Crystal & Symmetry & Case & Functional & Electron effective mass [m_0] \\
\hline
KNaMg$_{2}$As$_{2}$ & No. 99 & - & optB88-vdW & 0.13 \\
Sr2PO3N & Pnma & - & r²SCAN & 0.51 \\
double perovskite Cs$_{2}$NaYbCl$_{6}$ & - & (001) in-plane biaxial strain of +2.4% & r²SCAN & 1.29 \\
ZnMnSiO$_{4}$ & No. 63 & - & r2SCAN+U & 0.38 \\
In$_{2}$Al$_{5}$GaTe$_{3}$SeS$_{4}$ & No. 8 & - & rVV10 & 0.19 \\
BaTcF$_{6}$ & No. 148 & - & r²SCAN & 9.80 \\
FrNi$_{2}$Se$_{3}$ & No. 166 & - & r2SCAN+rVV10 & 0.42 \\
VNO & No. 109 & - & PBEsol & 0.40 \\